DFT (r2SCAN) predicts that Ga2Zn2MgBa (P-3m1) has a convex hull distance ΔE_hull of 28 meV/atom, a cohesive energy of 2.40 eV atom⁻¹, a DOS at EF of 0.42 per eV per atom, a bare electronic specific heat coefficient γ of 5.94 mJ/(mol K²) and a density of 5.40 g/cc. DFT (r2SCAN) predicts that Sn2Pd3RhLa2 (P3m1) has a convex hull distance ΔE_hull of 37 meV/atom, a cohesive energy of 4.86 eV atom⁻¹, a DOS at EF of 0.62 per eV per atom, a bare electronic specific heat coefficient γ of 11.68 mJ/(mol K²), a density of 8.88 g/cc and a formation energy with SOC of -0.846 eV atom⁻¹. DFT (r2SCAN) predicts that Zn3Ti5 (P4/mmm) has a convex hull distance ΔE_hull of 3 meV/atom, a cohesive energy of 3.68 eV atom⁻¹, a DOS at EF of 0.74 per eV per atom, a bare electronic specific heat coefficient γ of 13.84 mJ/(mol K²) and a density of 5.68 g/cc. DFT (r2SCAN) gives AlMn3Cr2 (P4/mmm) a convex hull distance ΔE_hull of 44 meV/atom, a cohesive energy of 3.46 eV atom⁻¹, a DOS at EF of 0.65 per eV per atom, a bare electronic specific heat coefficient γ of 9.24 mJ/(mol K²) and a density of 5.75 g/cc. DFT (r2SCAN) gives SnNiCuS4 (Imma) a convex hull distance ΔE_hull of 26 meV/atom, a cohesive energy of 3.83 eV atom⁻¹, a DOS at EF of 0.28 per eV per atom, a bare electronic specific heat coefficient γ of 4.62 mJ/(mol K²), a density of 4.80 g/cc and a formation energy with SOC of -0.452 eV atom⁻¹. DFT (r2SCAN) gives Fe4VSc (F-43m) a convex hull distance ΔE_hull of 51 meV/atom, a cohesive energy of 4.65 eV atom⁻¹, a DOS at EF of 0.71 per eV per atom, a bare electronic specific heat coefficient γ of 10.08 mJ/(mol K²) and a density of 6.41 g/cc. DFT (r2SCAN) gives Pd6NbSc (P4/mmm) a convex hull distance ΔE_hull of 12 meV/atom, a cohesive energy of 5.04 eV atom⁻¹, a DOS at EF of 0.25 per eV per atom, a bare electronic specific heat coefficient γ of 4.72 mJ/(mol K²) and a density of 10.44 g/cc. DFT (r2SCAN) gives GaAuMgLa (F-43m) a convex hull distance ΔE_hull of 118 meV/atom, a cohesive energy of 3.61 eV atom⁻¹, a DOS at EF of 0.38 per eV per atom, a bare electronic specific heat coefficient γ of 3.56 mJ/(mol K²), a density of 7.84 g/cc and a formation energy with SOC of -0.634 eV atom⁻¹. DFT (r2SCAN) gives BaLaAu3 (Cmcm) a convex hull distance ΔE_hull of 1 meV/atom, a cohesive energy of 4.10 eV atom⁻¹, a DOS at EF of 0.52 per eV per atom, a bare electronic specific heat coefficient γ of 6.15 mJ/(mol K²), a density of 10.16 g/cc and a formation energy with SOC of -0.854 eV atom⁻¹. r2SCAN+rVV10 predicts that Zr2TaTe6 (C2/m) has a convex hull distance ΔE_hull of 29 meV/atom, a cohesive energy of 4.74 eV atom⁻¹, a DOS at EF of 0.40 per eV per atom, a bare electronic specific heat coefficient γ of 8.37 mJ/(mol K²), a density of 7.05 g/cc and a formation energy with SOC of -0.815 eV atom⁻¹. DFT (r2SCAN) predicts that CoSc3B7 (Cmcm) has a convex hull distance ΔE_hull of 27 meV/atom, a cohesive energy of 6.24 eV atom⁻¹, a DOS at EF of 0.34 per eV per atom, a bare electronic specific heat coefficient γ of 8.8 mJ/(mol K²) and a density of 4.20 g/cc. r2SCAN+rVV10 gives Cu2AlCl6 (Ibam) a convex hull distance ΔE_hull of 47 meV/atom, a cohesive energy of 3.40 eV atom⁻¹, a DOS at EF of 0.37 per eV per atom, a bare electronic specific heat coefficient γ of 7.92 mJ/(mol K²) and a density of 2.78 g/cc.